DFT results

According to r²SCAN, KBa$_{3}$NbO$_{6}$ [R$\bar{3}$c, no. 167] has a modulus of the barium nuclear quadrupole coupling e²Qq/h of 95.7 MHz, a position of the highest-frequency peak in the barium NQR spectrum of 47.9 MHz, an electric field gradient (EFG) V$_{zz}$ at niobium nuclei of 1.35 ×10²¹ V/m², a Nb-site field-gradient asymmetry parameter of 0.00, a modulus of the niobium nuclear quadrupole coupling e²Qq/h of 10.5 MHz and a position of the highest-frequency peak in the niobium NQR spectrum of 1.75 MHz.

At the r²SCAN level, La$_{3}$RhC$_{4}$ [C2/m, no. 12] shows a shear modulus of 31 GPa and an elastic modulus of 83 GPa.